formula  symmetry  case  method  remark  result
LaY2Ag6  P6/mmm  -  r²SCAN  -  spectral extent of optical hyperbolicity 0.00 eV; ⟨ε_2^inter⟩ (800–2500 nm) 38
PdIn2  R-3m  -  r²SCAN  -  atomic volume 21 Å3/atom
Y3GaO6  Cmc21  -  r²SCAN  -  specific heat capacity at 300 K 0.461 J/g·K
YAu2Ge2  I4/mmm  -  HSE  -  lowest q = 0 optical phonon frequency ν_opt (minus sign if imaginary) 34.74 cm-1
C12H9CdCl2N3  P-1  -  r2SCAN+rVV10  -  formation energy relative to the convex hull 179 meV atom⁻¹; energy of cohesion 5.06 eV per atom; mass per unit volume 2.15 g cm⁻³
LiAcMn2H8  R-3  -  HSE  -  calculated electronic band gap 2.3 eV
Ba2Mg2Bi2Sb  C2/m  121Sb Mössbauer spectrum  r2SCAN+rVV10  -  δ_IS (Sb, rel. to InSb) 1.06 mm/s; eQV_zz(Sb) -5.87 mm/s; electric field gradient V_zz at Sb 13.4 ×10²¹ V/m²; Sb quadrupolar asymmetry parameter η_Q 0.06
Mg4SSe2Te  C2/m  -  r²SCAN  without LO-TO splitting  highest phonon wavenumber at q = 0 (without LO–TO splitting) 331 cm-1
KHgBe2F8  C2/m  -  r²SCAN  -  electron DOS mass m_de 13 m_0; electron effective density of states (Nc) at 300 K 1.2e+21 per cm³; ΔE to next CB (same spin) 4.56 eV; m_h 11 m_0; density of states effective mass of holes 11 m_0; effective DOS N_v (T = 300 K) 9.1e+20 per cm³
La2AgAu4Ge3  P-4m2  -  r²SCAN  -  D(E_F) with spin-orbit interaction 0.48 per eV per atom
CoRh3Ga2  P4/mmm  -  r²SCAN  -  reflectivity at 450 nm 57 %; reflectivity at 550 nm 54 %; reflectivity at 633 nm 51 %; reflectivity at 650 nm 50 %
In4SnGeSe8  R3m  -  HSE  -  calculated electronic band gap 0.0 eV